Calculated properties

| Compound | Space group | Method | Result |
|---|---|---|---|
| V3Re2WP6 | #162 | DFT-PBEsol | unit cell volume 159.9 Å³; number of atoms in the cell 12; volume per atom 13.33 Å³ |
| La2Al2S | C2/m | DFT-PBEsol | unit cell volume 246.5 Å³; number of formula units Z 2 |
| Ir2RhAl3 | #65 | PET-OMat-S (machine-learned potential) | unit cell volume (Z = 2) 163.6 Å³ |
| MgTlInZnF6 | F-43m | HISS+SOC | unit cell volume 554.9 Å³; number of formula units Z 4; volume per atom 13.87 Å³ |
| perovskite CoInO3 | #62 | r²SCAN+U | unit cell volume (Z = 4) 195.8 Å³ |
| ScTiVO4 | P41 | r²SCAN+U | unit cell volume 326.2 Å³; number of formula units Z 4; volume per atom 11.65 Å³ |
| Zn5SeTe4 | #160 | DFT-PBEsol | unit cell volume (hexagonal axes) 804.8 Å³; number of formula units Z 3 |
| tetragonal Y2Ge2O7 | - | DFT (r2SCAN) | unit cell volume 576.4 Å³; number of formula units Z 4 |